[HSE06] Pd3Mo (I4/mmm): elastic stiffness constant C13 = 182.0 GPa, elastic stiffness constant C33 = 325.4 GPa, elastic stiffness constant C44 = 129.5 GPa, νH = 0.320, polycrystalline P-wave velocity = 5.554 km s⁻¹, transverse elastic wave velocity in the polycrystal = 2.859 km s⁻¹
[HSE06] LaPO4 (I41/a): elastic stiffness constant C13 = 105.3 GPa, elastic stiffness constant C33 = 195.4 GPa, elastic stiffness constant C44 = 50.55 GPa, νH = 0.359, polycrystalline P-wave velocity = 6.260 km s⁻¹, transverse elastic wave velocity in the polycrystal = 2.936 km s⁻¹ [observed: LaPO4 (monazite, P21/c): Poisson's ratio 0.28]
[PBEsol] ScRbSe2 (P-3m1): elastic stiffness constant C13 = 21.90 GPa, elastic stiffness constant C33 = 93.43 GPa, elastic stiffness constant C44 = 22.98 GPa, νH = 0.256, polycrystalline P-wave velocity = 4.129 km s⁻¹, transverse elastic wave velocity in the polycrystal = 2.366 km s⁻¹
[r2SCAN] CdAlAsS (R3m): elastic stiffness constant C13 = 41.49 GPa, elastic stiffness constant C33 = 132.3 GPa, elastic stiffness constant C44 = 24.85 GPa, νH = 0.309, polycrystalline P-wave velocity = 5.021 km s⁻¹, transverse elastic wave velocity in the polycrystal = 2.641 km s⁻¹
[PBEsol] AgPdZr (I4mm): elastic stiffness constant C13 = 106.7 GPa, elastic stiffness constant C33 = 253.0 GPa, elastic stiffness constant C44 = 63.00 GPa, direction-averaged ωp = 4.123 eV, in-plane Drude plasma frequency = 4.298 eV, ħω_p,c = 3.749 eV
[HSE06] SrNiCu2 (R3m): elastic stiffness constant C13 = 19.17 GPa, elastic stiffness constant C33 = 93.09 GPa, elastic stiffness constant C44 = 11.33 GPa, νH = 0.313, polycrystalline P-wave velocity = 3.966 km s⁻¹, transverse elastic wave velocity in the polycrystal = 2.071 km s⁻¹